r2SCAN+rVV10 with HSE06 band edges gives R-3m YOF(0001) on Pmn21 Ag3PS4(010) a hole barrier from YOF into Ag3PS4 of -1.51 eV and an electron barrier from Ag3PS4 into YOF of 2.85 eV.
r2SCAN+rVV10 with HSE06 band edges gives tetragonal Cu2CdSiTe4(001)/cubic InP(100), lattice match 2 a hole barrier from Cu2CdSiTe4 into InP of -0.231 eV and an electron barrier from InP into Cu2CdSiTe4 of -0.473 eV.
r2SCAN+rVV10 with HSE06 band edges gives Pnma YF3(111) on Cmce KO(110) a hole barrier from YF3 into KO of -5.51 eV and an electron barrier from KO into YF3 of 0.563 eV.
r2SCAN+rVV10 with HSE06 band edges predicts that InSe(0001) [P-6m2]/SiO2(001) [P4_12_12] has a hole barrier from InSe into SiO2 of 3.16 eV and an electron barrier from SiO2 into InSe of -3.29 eV.
r2SCAN+rVV10 with HSE06 band edges predicts that cubic BaSe(100)/cubic AgBr(100) has a hole barrier from BaSe into AgBr of -0.424 eV and an electron barrier from AgBr into BaSe of 0.300 eV.
r2SCAN+rVV10 with HSE06 band edges predicts that cubic HfO2(111)/cubic ZrO2(111) has a hole barrier from HfO2 into ZrO2 of 0.28 eV and an electron barrier from ZrO2 into HfO2 of 0.72 eV.
r2SCAN+rVV10 with HSE06 band edges gives orthorhombic RuSb2(110)/hexagonal MoTe2(0001) a hole barrier from RuSb2 into MoTe2 of 0.131 eV and an electron barrier from MoTe2 into RuSb2 of -0.556 eV.
r2SCAN+rVV10 with HSE06 band edges gives monoclinic Sr2B2O5(100)/tetragonal CaZnF4(101) a hole barrier from Sr2B2O5 into CaZnF4 of 2.63 eV and an electron barrier from CaZnF4 into Sr2B2O5 of 0.97 eV.
r2SCAN+rVV10 with HSE06 band edges predicts that orthorhombic Sb2S3(100)/trigonal Si3N4(10-10) has a hole barrier from Sb2S3 into Si3N4 of 0.34 eV and an electron barrier from Si3N4 into Sb2S3 of -4.02 eV.
r2SCAN+rVV10 with HSE06 band edges gives orthorhombic Sc2Te3(001)/rhombohedral InSe(0001) a hole barrier from Sc2Te3 into InSe of 1.27 eV and an electron barrier from InSe into Sc2Te3 of 0.48 eV.
r2SCAN+rVV10 with HSE06 band edges predicts that I-42d MgGeAs2(001) on Ima2 Ba2In2O5(100) has a hole barrier from MgGeAs2 into Ba2In2O5 of 1.43 eV and an electron barrier from Ba2In2O5 into MgGeAs2 of 0.76 eV.
r2SCAN+rVV10 with HSE06 band edges gives monoclinic ScTaO4(010)/orthorhombic CaSO4(010) a hole barrier from ScTaO4 into CaSO4 of 0.564 eV and an electron barrier from CaSO4 into ScTaO4 of -1.86 eV.
HSE06 gives tetragonal CdGeAs2(100)/tetragonal MgGeP2(001) (remark: not checked against measurements) a hole barrier from CdGeAs2 into MgGeP2 of 0.66 eV and an electron barrier from MgGeP2 into CdGeAs2 of -0.96 eV.
r2SCAN+rVV10 with HSE06 band edges predicts that tetragonal SrO2(001)/cubic HfO2(110) has a hole barrier from SrO2 into HfO2 of 0.32 eV and an electron barrier from HfO2 into SrO2 of -0.40 eV.
r2SCAN+rVV10 with HSE06 band edges predicts that tetragonal InGaP2(112) [zincblende (110)]/tetragonal HgCdTe2(100) [zincblende (110)] has a hole barrier from InGaP2 into HgCdTe2 of -0.11 eV and an electron barrier from HgCdTe2 into InGaP2 of 1.24 eV.
r2SCAN+rVV10 with HSE06 band edges predicts that cubic AlP(111)A/rhombohedral Ca2AsI(0001) has a hole barrier from AlP into Ca2AsI of -1.04 eV and an electron barrier from Ca2AsI into AlP of -0.88 eV.
r2SCAN+rVV10 with HSE06 band edges predicts that cubic MgO(100)/cubic BaSnO3(100) has a hole barrier from MgO into BaSnO3 of 0.16 eV and an electron barrier from BaSnO3 into MgO of 4.27 eV.
r2SCAN+rVV10 with HSE06 band edges predicts that orthorhombic SrCaGe(100)/cubic HoAuSn(100) (remark: 4f levels left out) has a hole barrier from SrCaGe into HoAuSn of -0.31 eV and an electron barrier from HoAuSn into SrCaGe of 0.51 eV.
r2SCAN+rVV10 with HSE06 band edges gives rhombohedral RbYS2(0001)/rhombohedral RbLuO2(0001), lattice match 2 a hole barrier from RbYS2 into RbLuO2 of 0.372 eV and an electron barrier from RbLuO2 into RbYS2 of -1.58 eV.
r2SCAN+rVV10 with HSE06 band edges gives tetragonal ScVO4(110)/tetragonal Ca4Bi2O(001) a hole barrier from ScVO4 into Ca4Bi2O of -4.38 eV and an electron barrier from Ca4Bi2O into ScVO4 of -1.16 eV.
r2SCAN+rVV10 with HSE06 band edges predicts that Fm-3m CaS(100) on Fm-3m MnO(100) has a hole barrier from CaS into MnO of -0.336 eV and an electron barrier from MnO into CaS of 0.0502 eV.
r2SCAN+rVV10 with HSE06 band edges predicts that rhombohedral ScAlCO(01-12)/tetragonal HfO2(101) has a hole barrier from ScAlCO into HfO2 of 4.18 eV and an electron barrier from HfO2 into ScAlCO of -0.957 eV.
r2SCAN+rVV10 with HSE06 band edges gives orthorhombic BaSiO3(001)/hexagonal CdSe(10-10) a hole barrier from BaSiO3 into CdSe of -1.30 eV and an electron barrier from CdSe into BaSiO3 of 3.71 eV.
r2SCAN+rVV10 with HSE06 band edges gives trigonal La2O2Se(01-11)/tetragonal PbBrF(001) a hole barrier from La2O2Se into PbBrF of 1.30 eV.
r2SCAN+rVV10 with HSE06 band edges gives monoclinic MnPS3(001)/cubic ZnTe(110) a hole barrier from MnPS3 into ZnTe of -1.44 eV and an electron barrier from ZnTe into MnPS3 of -0.49 eV.
r2SCAN+rVV10 with HSE06 band edges predicts that hexagonal LiO(11-20)/cubic ZnTe(110) has a hole barrier from LiO into ZnTe of -2.39 eV and an electron barrier from ZnTe into LiO of -0.07 eV.
r2SCAN+rVV10 with HSE06 band edges predicts that cubic CdSe(110)/tetragonal AgInSe2(110) (remark: not checked against measurements) has a hole barrier from CdSe into AgInSe2 of -0.32 eV and an electron barrier from AgInSe2 into CdSe of 0.19 eV.
r2SCAN+rVV10 with HSE06 band edges gives monoclinic BiVO4(11-1)/tetragonal CsN3(100) a hole barrier from BiVO4 into CsN3 of -0.240 eV and an electron barrier from CsN3 into BiVO4 of -2.50 eV.
r2SCAN+rVV10 with dielectric-dependent hybrid r2SCAN band edges predicts that F-43m GaAs(100) on P-4m2 AlInP2(001) [zincblende (100)], fit 4 (remark: not checked against measurements) has a hole barrier from GaAs into AlInP2 of 0.72 eV and an electron barrier from AlInP2 into GaAs of -0.31 eV. As measured, the interface of GaAs with In0.5Al0.5P has a valence band offset of 0.62 eV (GaAs's edge is the higher) and a conduction band offset of 0.31 eV (In0.5Al0.5P's edge is the higher).
r2SCAN+rVV10 with HSE06 band edges predicts that hexagonal MgTe(10-10)/HfO2(100) [Pca2_1] has a hole barrier from MgTe into HfO2 of 3.33 eV and an electron barrier from HfO2 into MgTe of 0.399 eV.
r2SCAN+rVV10 with HSE06 band edges gives rhombohedral AgScO2(01-12)/tetragonal SnO2(110) a hole barrier from AgScO2 into SnO2 of 0.958 eV and an electron barrier from SnO2 into AgScO2 of 1.63 eV.
r2SCAN+rVV10 with HSE06 band edges predicts that tetragonal BaSe3(001)/cubic Lu2O3(100) has a hole barrier from BaSe3 into Lu2O3 of 2.02 eV and an electron barrier from Lu2O3 into BaSe3 of -1.84 eV.